When Ga2GeSe [I-42d, no. 122] is calculated with HSE06+D3, the unit cell volume is 369.0 Å³ and the number of atoms in the cell is 16.
When YCoRuGe2 [I-4m2, no. 119] is calculated with AM05, the unit cell volume is 163.5 Å³ and the number of atoms in the cell is 10.
We ran r2SCAN+rVV10 on V2MoTe6 [C2/m, no. 12] and found that its volume of the unit cell is 465.8 Å³ and its number of formula units Z is 2.
We ran r2SCAN on Nd4Pd3Ga [Pmm2, no. 25] and found that its cell volume V is 198.2 Å³ and its number of formula units Z is 1.
When In4Ga3Al [I4/mmm] is calculated with r2SCAN+rVV10, the unit-cell volume is 345.9 Å³ and the number of formula units Z is 2.
When Ni3Sb [Pmmn] is calculated with PBE, the unit cell volume (Z = 2) is 106.2 Å³.
We ran PBEsol on antifluorite dimagnesium plumbide and found that its volume of the unit cell (12 atoms) is 318.8 Å³ and its volume per atom is 26.57 Å³.
We ran LDA on IrNiSi [P4/nmm, no. 129] and found that its conventional cell volume (6 atoms) is 71.90 Å³ and its volume per atom is 11.98 Å³.
We ran MS0 on BSiSbN4 [R3] and found that its unit cell volume (hexagonal axes, Z = 3) is 307.3 Å³.
We ran PBEsol on SrCa2NBi [P4/mmm, no. 123] and found that its unit cell volume is 122.6 Å³ and its number of formula units Z is 1.
We ran BEEF-vdW on Ba2RhPdSn4 [Amm2, no. 38] and found that its unit cell volume (16 atoms) is 450.2 Å³.
We ran r2SCAN+rVV10 on BaPbBr4 [C2/c, no. 15] and found that its cell volume V is 876.0 Å³ and its number of formula units Z is 4.
When Zn5S2Se2Te [I-4m2, no. 119] is calculated with Stillinger-Weber (force field), the unit cell volume is 457.3 Å³ and the number of formula units Z is 2.
We ran r2SCAN+rVV10 on ZnTi5N6 [C2/m] and found that its cell volume V is 227.8 Å³, its number of atoms in the cell is 24 and its volume per atom is 9.490 Å³.
We ran r2SCAN+rVV10 on Cu2MgI4 [I-42m, no. 121] and found that its unit cell volume is 442.7 Å³ and its number of atoms in the cell is 14.
When ZnNiPdO4 [Imma, no. 74] is calculated with r2SCAN+U, the cell volume is 301.8 Å³ and the number of atoms in the cell is 28.
When ReCo2Pd2 [P63/mmc, no. 194] is calculated with r2SCAN, the unit cell volume (Z = 2) is 134.2 Å³.
When Sr2MnMoO6 [C2/c, no. 15] is calculated with r2SCAN+U, the unit cell volume is 512.8 Å³, the number of formula units Z is 4 and the volume per atom is 12.82 Å³.
We ran GFN1-xTB (tight binding) on beryllium telluride [F-43m, no. 216] and found that its volume of the unit cell is 171.4 Å³ and its number of formula units Z is 4.
When Mn4Al3GaGe4 [I4mm, no. 107] is calculated with SOGGA, the volume of the conventional unit cell (24 atoms) is 342.4 Å³.
When Hf4Bi3Sb5 [Fmm2] is calculated with HSE06, the volume of the unit cell is 1199 Å³ and the number of atoms in the cell is 48.
When Ag2BiPO6 [C2/m, no. 12] is calculated with HSE06, the volume of the unit cell is 570.3 Å³ and the number of formula units Z is 4.
We ran r2SCAN+D3(BJ) on Au2ClF3 [C2] and found that its unit-cell volume is 206.6 Å³ and its number of formula units Z is 2.
When V5Ge3 [I4/mcm, no. 140] is calculated with r2SCAN, the unit cell volume is 442.9 Å³, the number of atoms in the cell is 32 and the volume per atom is 13.84 Å³.
When ordered InBr0.6I0.4 [C2/m, no. 12] is calculated with PET-OMAD-S (machine-learned potential), the unit cell volume is 720.3 Å³ and the number of atoms in the cell is 20.
We ran r2SCAN-L on MgTiIrZn [F-43m, no. 216] and found that its unit cell volume is 243.4 Å³, its number of atoms in the cell is 16 and its volume per atom is 15.21 Å³.
When MnFe2O2F4 [Pbcn, no. 60] is calculated with r2SCAN+U+rVV10, the volume of the conventional unit cell (Z = 4) is 405.4 Å³.
We ran SevenNet-0+D3(BJ) (machine-learned potential) on Ti2SiO6 [C222, no. 21] and found that its unit cell volume (Z = 2) is 320.3 Å³.
We ran r2SCAN on BaP10 [Cmc21, no. 36] and found that its conventional cell volume (44 atoms) is 1011 Å³.
When Cu4O [P63/mmc, no. 194] is calculated with r2SCAN, the conventional cell volume (10 atoms) is 107.3 Å³.
When MgNi2Mn2O8 [Cmce] is calculated with PBE+U, the volume of the unit cell (Z = 4) is 566.8 Å³ and the volume per atom is 10.90 Å³.
We ran r2SCAN on Mg2La4Ir5RhGa8 [I-42m, no. 121] and found that its unit cell volume is 784.6 Å³ and its number of atoms in the cell is 40.